Simulation summary

* triclinic (NH4)2Zn(H2P2O7)2·2H2O (P-1): r²SCAN+rVV10 shifted to the HSE06 gap direct absorption onset at α = 1 μm⁻¹ 8.04 eV, calculated excess of the optical onset over the energy gap 0.86 eV, direct absorption onset at α = 10 μm⁻¹ 9.17 eV, direct absorption coefficient at 589 nm 0.00 per μm, η_max of an ideal 0.5 μm thick solar cell (direct transitions only) 0.0 %
* C7H10ClN3O3S (P-1): r²SCAN+rVV10 shifted to the HSE06 gap direct absorption onset at α = 1 μm⁻¹ 4.89 eV, calculated excess of the optical onset over the energy gap 0.14 eV, direct absorption onset at α = 10 μm⁻¹ 5.06 eV, direct absorption coefficient at 589 nm 0.00 per μm, η_max of an ideal 0.5 μm thick solar cell (direct transitions only) 0.0 %